Computed values

Compound  Symmetry  Theory  Remark  Result
Na(H₃PO₄)(HSO₄)  No. 4  r2SCAN+rVV10 and r2SCAN  signs depend on the cell's orientation  piezoelectric strain coefficient d34 6.0 pC/N; piezoelectric strain coefficient d36 -2.6 pC/N
samarium gold antimonide (Sm₃Au₃Sb₄)  No. 220  r2SCAN+rVV10 and r2SCAN  signs depend on the cell's orientation  piezoelectric strain coefficient d14 -14.5 pC/N
S  No. 154  r2SCAN+rVV10 and r2SCAN  signs depend on the cell's orientation  piezoelectric strain coefficient d11 -0.1 pC/N; piezoelectric strain coefficient d14 1.2 pC/N